At the r2SCAN level, SrAu3Si2 in C2/m shows an EFG tensor eigenvalue Vzz for Sr of -1.86 ×10²¹ V/m², a η of the EFG at Sr of 0.97, a magnitude of e²qQ/h at the Sr site of 13.7 MHz and a highest Sr NQR frequency of 2.10 MHz.

At the r2SCAN+U+rVV10 level, InCrSbF6 in P1 shows an EFG tensor eigenvalue Vzz for In of -7.58 ×10²¹ V/m², a η of the EFG at In of 0.25, a magnitude of e²qQ/h at the In site of 142 MHz, a highest In NQR frequency of 23.5 MHz, an EFG tensor eigenvalue Vzz for Cr of 1.16 ×10²¹ V/m² and a η of the EFG at Cr of 0.73.

At the r2SCAN level, Y3ScSi2C in Immm shows an EFG tensor eigenvalue Vzz for Sc of -12.7 ×10²¹ V/m², a η of the EFG at Sc of 0.02, a magnitude of e²qQ/h at the Sc site of 67.5 MHz, a highest Sc NQR frequency of 14.5 MHz, an EFG tensor eigenvalue Vzz for Si of -1.81 ×10²¹ V/m² and a η of the EFG at Si of 0.82.

According to r2SCAN+rVV10, Ac(NO3)(OH)2 in P2_1 has an EFG tensor eigenvalue Vzz for Ac of 26.7 ×10²¹ V/m², a η of the EFG at Ac of 0.53, an EFG tensor eigenvalue Vzz for N of -0.46 ×10²¹ V/m², a η of the EFG at N of 0.99, a magnitude of e²qQ/h at the N site of 0.228 MHz and a highest N NQR frequency of 0.227 MHz.

According to r2SCAN+rVV10, NaLiPb2Br6 in R3 has an EFG tensor eigenvalue Vzz for Na of 0.115 ×10²¹ V/m², a η of the EFG at Na of 0.00, a magnitude of e²qQ/h at the Na site of 0.290 MHz, a highest Na NQR frequency of 0.145 MHz, an EFG tensor eigenvalue Vzz for Li of 0.01 ×10²¹ V/m² and a η of the EFG at Li of 0.00.

At the r2SCAN level, La8InGa2 in Immm shows an EFG tensor eigenvalue Vzz for In of -6.74 ×10²¹ V/m², a η of the EFG at In of 0.22, a magnitude of e²qQ/h at the In site of 126 MHz, a highest In NQR frequency of 20.9 MHz, an EFG tensor eigenvalue Vzz for Ga of 3.63 ×10²¹ V/m² and a η of the EFG at Ga of 0.39.

At the r2SCAN+rVV10 level, Y4Bi2AsSe in P2/m shows an EFG tensor eigenvalue Vzz for As of -1.94 ×10²¹ V/m², a η of the EFG at As of 0.61, a magnitude of e²qQ/h at the As site of 14.6 MHz, a highest As NQR frequency of 7.74 MHz, an EFG tensor eigenvalue Vzz for Se of -2.92 ×10²¹ V/m² and a η of the EFG at Se of 0.49.

According to r2SCAN, CeRhAsN in P4/nmm has an EFG tensor eigenvalue Vzz for N of 0.74 ×10²¹ V/m², a η of the EFG at N of 0.00, a magnitude of e²qQ/h at the N site of 0.367 MHz and a highest N NQR frequency of 0.275 MHz.

At the r2SCAN level, LaRhPtAl5 in Imm2 shows an EFG tensor eigenvalue Vzz for La of 16.0 ×10²¹ V/m², a η of the EFG at La of 0.19, a magnitude of e²qQ/h at the La site of 79.9 MHz, a highest La NQR frequency of 17.1 MHz and an EFG tensor eigenvalue Vzz for Rh of 0.60 ×10²¹ V/m².

According to r2SCAN, Ti4CuSnN2 in P-6m2 has an EFG tensor eigenvalue Vzz for N of -0.16 ×10²¹ V/m², a η of the EFG at N of 0.00, a magnitude of e²qQ/h at the N site of 0.077 MHz and a highest N NQR frequency of 0.058 MHz.

At the r2SCAN+U level, Zn2CrF6 in P2_1/c shows an EFG tensor eigenvalue Vzz for Zn of -2.87 ×10²¹ V/m², a η of the EFG at Zn of 0.63, a magnitude of e²qQ/h at the Zn site of 8.47 MHz, a highest Zn NQR frequency of 2.38 MHz, an EFG tensor eigenvalue Vzz for Cr of -6.98 ×10²¹ V/m² and a η of the EFG at Cr of 0.48.

At the r2SCAN+rVV10 level, Ba2MgIn2P4 in C2/m shows an EFG tensor eigenvalue Vzz for Ba of -3.22 ×10²¹ V/m², a η of the EFG at Ba of 0.54, a magnitude of e²qQ/h at the Ba site of 18.4 MHz, a highest Ba NQR frequency of 9.62 MHz, an EFG tensor eigenvalue Vzz for Mg of 3.12 ×10²¹ V/m² and a η of the EFG at Mg of 0.07.

At the r2SCAN level, ScHf2NbN4 in P2/m shows an EFG tensor eigenvalue Vzz for Sc of -0.33 ×10²¹ V/m², a η of the EFG at Sc of 0.90, a magnitude of e²qQ/h at the Sc site of 1.77 MHz, a highest Sc NQR frequency of 0.347 MHz, an EFG tensor eigenvalue Vzz for Nb of -1.49 ×10²¹ V/m² and a η of the EFG at Nb of 0.84.

According to r2SCAN, Mg3Rh3Ge in R-3m has an EFG tensor eigenvalue Vzz for Mg of 2.50 ×10²¹ V/m², a η of the EFG at Mg of 0.42, a magnitude of e²qQ/h at the Mg site of 12.0 MHz, a highest Mg NQR frequency of 3.49 MHz, an EFG tensor eigenvalue Vzz for Rh of 4.59 ×10²¹ V/m² and a η of the EFG at Rh of 0.52.

According to r2SCAN, Ca3Pt2Zn in Pnma has an EFG tensor eigenvalue Vzz for Zn of 8.41 ×10²¹ V/m², a η of the EFG at Zn of 0.02, a magnitude of e²qQ/h at the Zn site of 24.8 MHz and a highest Zn NQR frequency of 7.44 MHz.

According to r2SCAN, Na3Y(CO3)3 in Ama2 has an EFG tensor eigenvalue Vzz for Y of -1.71 ×10²¹ V/m² and a η of the EFG at Y of 0.63.